Compound	Symmetry	Method	Formation energy from the elements [eV atom⁻¹]
hexagonal Pm₂RuGa₃	P6₃/mmc	r2SCAN	-0.67
Fr3PaTe8	I-42m	r2SCAN+rVV10	-0.84
SrMgO4	C2	r2SCAN+D3(BJ)-ATM	-1.86
orthorhombic ScGa₂	Cmmm	r2SCAN+rVV10	-0.59
ScSnTe3	P21/m	r2SCAN+rVV10	-0.76
Rb2CuVBr6	P-3m1	r2SCAN+U+rVV10	-1.31
tetragonal CsBe₄As₃	P4/mmm	PBEsol	-0.25
cubic PbS₂ (lead(IV) sulfide)	Fm3̄m	RPA@r2SCAN	0.18